{"compound": "Ag1 Ga1 S1 Te1", "space_group": "Cc", "method": "r2SCAN with spin–orbit coupling", "remark": "The undoped crystal's own electrons and holes change the coefficient by 10 μV/K or more up to 10¹⁸ per cm³ at 900 K, and the second set's often at heavier doping and lower temperature too. Those values hang on the gap, and on giving electrons and holes the same relaxation time. r2SCAN usually makes a gap too narrow. HSE06 gives these bands a gap of 1.58 eV", "undoped conductivity over relaxation time (best conducting, 600 K) [×10¹⁸ per Ω m s]": 0.00011, "undoped conductivity over relaxation time (best conducting, 900 K) [×10¹⁸ per Ω m s]": 0.0069, "undoped conductivity over relaxation time (second, 600 K) [×10¹⁸ per Ω m s]": 8.5e-05, "undoped conductivity over relaxation time (second, 900 K) [×10¹⁸ per Ω m s]": 0.0061, "undoped conductivity over relaxation time (third, 600 K) [×10¹⁸ per Ω m s]": 8e-05, "undoped conductivity over relaxation time (third, 900 K) [×10¹⁸ per Ω m s]": 0.0056}
{"compound": "Cr2 O6 U1", "space_group": "P-31m", "method": "r2SCAN+U", "formation energy [eV/atom]": -2.73}
{"compound": "Al1 As1 O6 Zn2", "space_group": "C2/c", "system": "hole carriers", "method": "r2SCAN with spin–orbit coupling", "Seebeck coefficient at 300 K (doping 1e+18 per cm³) [μV/K]": 776, "Seebeck coefficient at 300 K (doping 1e+19 per cm³) [μV/K]": 578, "Seebeck coefficient at 300 K (doping 1e+20 per cm³) [μV/K]": 379, "Seebeck coefficient at 300 K (doping 1e+21 per cm³) [μV/K]": 181}
{"compound": "Cs2 F12 Tl1 V3", "space_group": "P-1", "method": "HSE06", "sizes of the largest moments within atomic spheres (V) [μB]": 1.52}
{"compound": "Ga1 Rh2 V1", "space_group": "I4/mmm", "system": "(100)-oriented surface, 5.9 Å film", "method": "HISS", "net magnetic moment [μB/atom]": 0.49}
{"compound": "Ba4InSbO8", "space_group": "Cmmm", "method": "r²SCAN", "strongest infrared line [cm-1]": 353, "strongest infrared line's intensity [km/mol]": 1546, "total infrared intensity [km/mol]": 9816, "highest polar longitudinal frequency [cm-1]": 678}
{"compound": "Ce2 P4 Rh3 Ru1", "space_group": "P-4m2", "method": "r²SCAN", "nearest neighbours (Rh–P) [Å]": 2.34, "nearest neighbours (Ru–P) [Å]": 2.43, "nearest neighbours (Ce–P) [Å]": 3.08}
{"compound": "Br8 H2 Os1 Rb1", "space_group": "P-1", "method": "r2SCAN+rVV10", "electron mass (along a) [m_e]": 1.6, "electron mass (at 19° from [1−1−1]) [m_e]": 27, "electron mass (at 18° from [01−1]) [m_e]": 38}
{"compound": "AgAlO2", "space_group": "P63/mmc", "system": "+2.4% biaxial strain in the (11-20) plane", "method": "TPSS", "median energy of the optical transitions [eV]": 4.529, "energy relative to the unstrained cell [meV/atom]": 15.24, "mean in-plane stress, positive in tension [GPa]": 8.931}
{"compound": "amorphous indium-gallium-zinc-oxygen (14.3 at.% In, 14.3 at.% Ga, 14.3 at.% Zn and 57.1 at.% O)", "system": "interstitial boron atom, mean over sites", "method": "r²SCAN", "remark": "the same calculation in HSE06 failed its lab check; a learned potential made the glass; only 1 of 6 sites gave a value", "transition level above valence band (+3/+1) [eV]": 1.93}
{"compound": "beta′-AgZn", "method": "r²SCAN", "absorption of a small sphere in water (400 to 700 nm) [μm²/μm³]": 22, "absorption of a small sphere in water (700 to 1350 nm) [μm²/μm³]": 0.49}
{"compound": "Rh4 Y3", "space_group": "R-3", "method": "r²SCAN", "density [g/cm³]": 8.54, "cohesive energy [eV/atom]": 5.63, "states at Fermi level [per eV per atom]": 0.539}
{"compound": "Pt1 Si1 Ta1", "space_group": "P63mc", "method": "PBEsol", "elastic constant C33 [GPa]": 220.6, "elastic constant C44 [GPa]": 73.57, "Drude plasma energy (mean over directions) [eV]": 3.684, "Drude plasma energy (in the basal plane) [eV]": 3.800, "Drude plasma energy (along c) [eV]": 3.441, "resistivity times mean free path, ρλ (mean over directions) [10⁻¹⁶ Ω m²]": 13.29}
{"compound": "F1 O4 Sb3", "space_group": "P2/c", "method": "r2SCAN+rVV10", "density [g/cm³]": 5.85, "energy above competing phases [meV/atom]": 9, "cohesive energy [eV/atom]": 4.21}
{"compound": "Co2 Sc2 Si1", "space_group": "Immm", "method": "r2SCAN with spin–orbit coupling", "spin magnetisation [T]": 0.14}
{"compound": "RbGaCr2O8", "space_group": "C2/m", "system": "V substituting for Cr, 1 in 6", "method": "r2SCAN+rVV10", "net spin moment of the cell [μB]": 1, "largest spin moment on one atom [μB]": 0.397}
{"compound": "Na4Rh3IrS8", "space_group": "R-3m", "method": "r²SCAN", "electron density of states mass [m_e]": 1.0, "effective density of conduction states at 300 K [per cm³]": 2.6e+19, "distance to the next conduction band [eV]": 0.07, "hole mass [m_e]": 1.5, "hole density of states mass [m_e]": 6.2, "effective density of valence states at 300 K [per cm³]": 3.9e+20}
{"compound": "ordered In0.5Al0.5F3", "space_group": "R-3", "system": "at 300 K", "method": "r²SCAN", "frequency below which heat is carried (50%) [cm-1]": 52, "frequency below which heat is carried (90%) [cm-1]": 171}
{"compound": "Si2 Th3", "space_group": "P4/mbm", "method": "r²SCAN", "shear modulus [GPa]": 52.1, "Young's modulus [GPa]": 132, "Poisson ratio": 0.26, "density [g/cm³]": 9.71, "hydrostatic bulk modulus [GPa]": 92.4, "universal anisotropy index": 0.43, "observed": "density = 9.75 g/cm³ (theoretical density)"}
{"compound": "CoCr3(PO4)6", "space_group": "P1", "method": "r2SCAN+U", "density [g/cm³]": 3.12}
{"compound": "Ta4 V1", "space_group": "R-3m", "method": "PBEsol", "lowest optical phonon at the zone centre (negative if imaginary) [cm⁻¹]": 112.0, "resistivity from phonons at 300 K (in the basal plane) [μΩ cm]": 23.78, "resistivity from phonons at 300 K (along c) [μΩ cm]": 20.65, "electron-phonon coupling constant λ": 0.987, "electrons' mean free path at 300 K [nm]": 2.559}
{"compound": "Ir1 Rh3 Y4", "space_group": "P4/mmm", "method": "r²SCAN", "resistivity times mean free path along worst axis [×10⁻¹⁶ Ω m²]": 19.3}
{"compound": "In4 Ni1 Pd2 Sr1", "space_group": "R-3m", "method": "r²SCAN", "interband ε2 (3 eV)": 8.7, "interband ε2 (5 eV)": 5.7}
{"compound": "Al1 Pt1 Sc1", "space_group": "Pnma", "system": "(001)-oriented surface, 3.8 Å film", "method": "r2SCAN+SOC", "work function [eV]": 3.16}
{"compound": "α-TiNBr", "space_group": "Pmmn", "method": "HSE06 with spin–orbit coupling", "undoped conductivity over relaxation time (a, 900 K) [×10¹⁸ per Ω m s]": 0.00073, "undoped conductivity over relaxation time (b, 900 K) [×10¹⁸ per Ω m s]": 0.00056}
{"compound": "Li6 O7 Zr2", "space_group": "C2/c", "method": "r²SCAN", "gap slope with pressure [meV/GPa]": 0.2, "theoretical gap slope with log volume [eV]": -0.02, "theoretical least direct gap slope with log volume [eV]": 0.16, "hydrostatic bulk modulus [GPa]": 117}
{"compound": "Bi4 Ge1 S1 Te6", "space_group": "P-3m1", "system": "electrons in the conduction band", "method": "r2SCAN with spin–orbit coupling", "remark": "The undoped crystal's own electrons and holes change the coefficient by 10 μV/K or more up to 10¹⁹ per cm³ at 300 K, up to 10¹⁹ at 600 K and up to 10²⁰ at 900 K, and the second set's often at heavier doping and lower temperature too. Those values hang on the gap, and on giving electrons and holes the same relaxation time. r2SCAN can close a real gap. HSE06 gives these bands a gap of 0.06 eV", "Seebeck coefficient at 900 K (doping 1e+20 per cm³) [μV/K]": -114}
{"compound": "tricalcium diarsenide", "space_group": "R-3c", "method": "r2SCAN+rVV10 shifted to the HSE06 gap", "theoretical onset above band gap [eV]": 0.08, "onset of direct absorption at 10 per μm [eV]": 2.49, "direct absorption at 589 nm [per μm]": 1.7, "efficiency of an ideal solar cell 0.5 μm thick by direct absorption [%]": 21.9}
{"compound": "CaFeTi2O6", "space_group": "P42/nmc", "system": "(100) surface, ending in Ca2Fe2O4 over 3 O, from the bulk band edges", "method": "HSE06", "surface ionization energy [eV]": 3.71}
{"compound": "Ag1 F5 Ga1 Rb1", "space_group": "Pmmm", "method": "PBEsol", "theoretical band gap [eV]": 2.91}
{"compound": "LaLuScMg3", "space_group": "I4/mmm", "method": "HISS", "theoretical band gap [eV]": 0.00}
{"compound": "Fe2 Zn1", "space_group": "P-3m1", "method": "r²SCAN", "magnetisation [T]": 1.53, "spin polarisation at Fermi level [%]": -30}